Simulation summary

Q: What does r²SCAN+rVV10 give for monoclinic BiVO4(010) on top of LiCl(100)?
A: The ideal work of separation is 0.687 J m⁻², the minimum distance across the interface d_min is 2.02 Å and the interfacial dipole is 0.121 eV.

Q: What does r²SCAN+rVV10 give for Ga(010) on VC(001) (rock salt structure)?
A: The ideal work of separation is 1.46 J m⁻², the min(W_sep, 2γ_metal) is 1.46 J m⁻², the contact angle is 84 ° and the interfacial distance is 2.11 Å.

Task: estimate the r²SCAN+rVV10 result for NaBr(110) on top of CsS(011), lattice match 2.
Answer: ideal work of separation 0.320 J m⁻², minimum distance across the interface d_min 2.93 Å and interfacial dipole 1.40 eV

Q: What does r²SCAN+rVV10 give for Ir(100) on top of Cr5B3(001)?
A: The ideal work of separation is 7.33 J m⁻², the minimum distance across the interface d_min is 2.44 Å and the ΔΦ (Ir relative to Cr5B3) is 1.32 eV.

Task: estimate the r²SCAN+rVV10 result for Pm-3m ScPt(110) on Pcca BiGaO3(001) (remark: this method failed a lab check: work of separation).
Answer: ideal work of separation 1.68 J m⁻²

Q: What does r²SCAN+rVV10 give for Pt(111) on top of YRh2(111)?
A: The ideal work of separation is 4.67 J m⁻², the minimum distance across the interface d_min is 2.65 Å and the ΔΦ (Pt relative to YRh2) is 2.18 eV.

Task: estimate the r²SCAN+rVV10 result for BaMg2As2(0001) on top of rhombohedral BaTiO3(11-20).
Answer: ideal work of separation 0.970 J m⁻², minimum distance across the interface d_min 1.95 Å and interfacial dipole 0.658 eV

Task: estimate the r²SCAN+rVV10 result for SiTe2(0001) on top of CaZrO3(001) (remark: this method failed a lab check: work of separation).
Answer: ideal work of separation 0.34 J m⁻²

Q: What does r²SCAN+rVV10 give for Sn(100) bonded to N-terminated MoN(11−20) (δ-MoN type)?
A: The ideal work of separation is 0.83 J m⁻², the min(W_sep, 2γ_metal) is 0.83 J m⁻², the contact angle is 67 ° and the interfacial distance is 2.16 Å.

Q: What does r²SCAN+rVV10 give for Ir(111) bonded to LaInO3(100) (orthorhombic perovskite type) (remark: this method failed a lab check: a work of adhesion's change between two substrates)?
A: The ideal work of separation is 1.75 J m⁻², the min(W_sep, 2γ_metal) is 1.75 J m⁻² and the contact angle is 113 °.

Task: estimate the r²SCAN+rVV10 result for SrGeTeO6(11-22) on top of Mg2Ge(111).
Answer: ideal work of separation 1.82 J m⁻², minimum distance across the interface d_min 1.92 Å and interfacial dipole 1.59 eV

Q: What does r²SCAN+rVV10 give for Cu3Au(111) bonded to TiO2(101) (anatase structure) (remark: this method failed a lab check: a work of adhesion's change between two substrates)?
A: The ideal work of separation is 0.68 J m⁻², the min(W_sep, 2γ_metal) is 0.68 J m⁻² and the contact angle is 126 °.

Task: estimate the r²SCAN+rVV10 result for ZnSiN2(010) on top of BeAl2O4(101).
Answer: ideal work of separation 1.75 J m⁻², minimum distance across the interface d_min 1.64 Å and interfacial dipole 0.891 eV

Task: estimate the r²SCAN+rVV10 result for AgMg(110) bonded to CoSi(001) (FeSi type).
Answer: ideal work of separation 2.36 J m⁻², min(W_sep, 2γ_metal) 2.18 J m⁻², contact angle 0 ° and interfacial distance 2.11 Å

Task: estimate the r²SCAN+rVV10 result for Al(111) on top of GeSe(100) (remark: this method failed a lab check: work of separation).
Answer: ideal work of separation 0.587 J m⁻²

Task: estimate the r²SCAN+rVV10 result for CuS(0001) on top of Ti2AlC(0001).
Answer: ideal work of separation 5.57 J m⁻², minimum distance across the interface d_min 2.31 Å and ΔΦ (CuS relative to Ti2AlC) -1.26 eV